DFT results

GGA-PBE predicts that Cd8TeSe6S (F-43m) has a cell volume V of 1926 Å³ and a number of formula units Z of 4.